Computed values

formula, symmetry, system, method, remark, result
rhombohedral MgTiSn(PO4)3, "R3c, rhombohedral", -, r2SCAN+U, -, elastic tensor component C11 234 GPa; elastic tensor component C12 116 GPa; elastic tensor component C13 83.5 GPa; elastic tensor component C33 171 GPa; elastic tensor component C44 51.1 GPa; elastic tensor component C14 -1.7 GPa
monoclinic Sc6P5Se, "C2/m, monoclinic", -, r²SCAN, -, elastic tensor component C11 192 GPa; elastic tensor component C12 49.5 GPa; elastic tensor component C13 61.0 GPa; elastic tensor component C22 193 GPa; elastic tensor component C23 61.3 GPa; elastic tensor component C33 181 GPa
orthorhombic Cs6O2ClBr, "Cmmm, orthorhombic", -, WC, -, cell volume per atom 35.0 Å³ per atom
trigonal BaHg2F6, "P-31m, trigonal", -, r²SCAN, -, band gap E_g neglecting spin-orbit coupling (r2SCAN) 2.80 eV
monoclinic Cu2HgSnSe3S, "Cm, monoclinic", "La incorporated on the Hg sublattice, under the most favorable growth conditions for the defect", r2SCAN with HSE06 band edges, -, midgap formation energy 1.28 eV
YPt2Si, Pnma, "(010) surface, ending in YSi over Pt and, on the other side, ending in Pt over Pt", r²SCAN, -, "mean specific surface energy 1.85 J/m^2; average of the principal surface stresses (mean of both faces, tension positive) 0.2 N/m"
orthorhombic NbICl3, "Immm, orthorhombic", -, r2SCAN+rVV10, -, cell volume per atom 28.3 Å³ per atom
LaSn3 on top of SiGe(100), -, -, r²SCAN, -, interfacial energy σ 0.32 J/m^2
monoclinic GeOF2, "C2/m, monoclinic", -, r2SCAN+rVV10, -, ΔE_hull 78 meV per atom; E_coh per atom 4.42 eV atom⁻¹; D_calc 4.06 g/cm³
cubic PtIn6Ge2O9, "Fm-3m, cubic", Ge self-interstitial, r2SCAN with HSE06 band edges, further charges may be stable, (4+/2+) level relative to the valence band maximum 0.88 eV; (4+/2+) level's depth below the conduction band minimum 1.66 eV; (2+/0) level relative to the valence band maximum 1.68 eV; (2+/0) level's depth below the conduction band minimum 0.87 eV
monoclinic La2Te4O11(101) surface, "C2/c, monoclinic", terminated by Te over O, r²SCAN, -, specific surface energy 0.34 J/m^2
tetragonal Ca2Ni4InSi3, "P-4m2, tetragonal", -, r²SCAN, -, cell volume per atom 16.1 Å³ per atom